Simulation summary

DFT-PBE predicts that Pb3S2Se (space group P-3m1) has a conventional cell volume (6 atoms) of 170.7 Å³ and a volume per atom of 28.45 Å³.
DFT-r2SCAN gives Dy₂InTe (space group P6₃/mmc) a conventional cell volume (Z = 2) of 237.8 Å³ and a volume per atom of 29.73 Å³.
DFT-r2SCAN predicts that VSiW (space group I4mm) has a conventional cell volume (Z = 2) of 82.65 Å³ and a volume per atom of 13.78 Å³.
N12 gives GaNbO₄ (gallium niobate) (space group F-43m) a conventional cell volume of 588.7 Å³, a number of atoms in the cell of 24 and a volume per atom of 24.53 Å³.
MACE-MPA-0 (machine-learned potential) predicts that UNi3Pt2 (space group Imm2) has a conventional cell volume of 183.9 Å³, a number of formula units Z of 2 and a volume per atom of 15.33 Å³.
GFN1-xTB (tight binding) predicts that SiSn (space group Imm2) has a conventional cell volume (8 atoms) of 229.2 Å³.
DFT-r2SCAN gives NdSBr (space group P21/c) a conventional cell volume of 343.3 Å³ and a number of atoms in the cell of 12.
DFT-r2SCAN gives Ba₂Hg₃Tl₃ (space group P-6m2) a conventional cell volume of 257.3 Å³ and a number of atoms in the cell of 8.
DFT-r2SCAN gives AlGaS₃ (space group Pmm2) a conventional cell volume (Z = 2) of 219.3 Å³ and a volume per atom of 21.93 Å³.
DFT-r2SCAN predicts that LaO(NO₃) (lanthanum oxynitrate) (space group R32) has a conventional cell volume (hexagonal axes, Z = 9) of 697.7 Å³.
HSE06+D3 gives HfMo₂O₈ (hafnium molybdate) (space group P-3m1) a conventional cell volume (11 atoms) of 179.9 Å³ and a volume per atom of 16.35 Å³.
DFT-PBEsol predicts that Ba₃ZrNb₂O₉ (space group P4/mmm) has a conventional cell volume of 209.6 Å³, a number of atoms in the cell of 15 and a volume per atom of 13.97 Å³.
r2SCAN+rVV10 gives Ge₃Si₃₇C₄₀ (space group Cm) a conventional cell volume of 1666 Å³, a number of formula units Z of 2 and a volume per atom of 10.41 Å³.
DFT-r2SCAN predicts that LaYO3 (space group R-3) has a conventional cell volume (hexagonal axes) of 481.5 Å³ and a number of atoms in the cell of 30.
SCAN predicts that Ba₂TiNbO₆ (space group P4/mmm) has a conventional cell volume (10 atoms) of 132.6 Å³ and a volume per atom of 13.26 Å³.
DFT-PBEsol predicts that BaPbTi₂O₆ (space group Fm-3m) has a conventional cell volume (40 atoms) of 492.9 Å³.
PBE+U predicts that RbAgFeO2 (space group Cccm) has a conventional cell volume (Z = 8) of 716.8 Å³ and a volume per atom of 17.92 Å³.
r2SCAN+rVV10 gives La₄Ga₆BrF (space group R3m) a conventional cell volume (hexagonal axes) of 866.2 Å³ and a number of atoms in the cell of 36.
DFT-r2SCAN gives CaAl2P2 (space group R-3m) a conventional cell volume (hexagonal axes, Z = 3) of 320.4 Å³.
rev-vdW-DF2 predicts that Sc₃Rh₂Ag (space group P4/mmm) has a conventional cell volume (6 atoms) of 105.5 Å³ and a volume per atom of 17.59 Å³.
OFR2 predicts that FeP (iron monophosphide) (space group Cmcm) has a conventional cell volume of 87.31 Å³ and a number of formula units Z of 4.
AM05 gives RuNiGe (space group P4/nmm) a conventional cell volume of 76.82 Å³ and a number of formula units Z of 2.
DFT-HSE06 predicts that V7Sn (space group I4/mmm) has a conventional cell volume (16 atoms) of 223.9 Å³.
vdW-DF3-opt2 predicts that K3Cr2P3S12 (space group P21/c) (remark: it relaxed far from the starting structure) has a conventional cell volume of 2018 Å³ and a number of formula units Z of 4.